Simulation summary

compound, symmetry, functional, result
lithium orthoniobate (Li3NbO4), C2, DFT-HSE06, cell volume (32 atoms) 293.1 Å³
Zr6C4NO, C2/m, MACE-MPA-0 (machine-learned potential), cell volume (Z = 2) 308.8 Å³
silver sulfide (Ag2S), Cmcm, DFT-r2SCAN, cell volume 244.6 Å³; number of formula units Z 4
Sc3Cu4, I4/mmm, HSE03, cell volume (14 atoms) 234.3 Å³
Y3Fe2Ni7, R-3m, DFT-r2SCAN, "cell volume (hexagonal axes, 36 atoms) 523.4 Å³"
InGa3AsSb3, Pmm2, PET-MAD-S 1.6 (machine-learned potential), cell volume (8 atoms) 230.0 Å³
BaSrFe2Rh2P4, C222, optPBE-vdW, cell volume 373.0 Å³; number of formula units Z 2
C8H14Cl5InN6O3, P-1, r²SCAN+rVV10, cell volume 831.0 Å³; number of formula units Z 2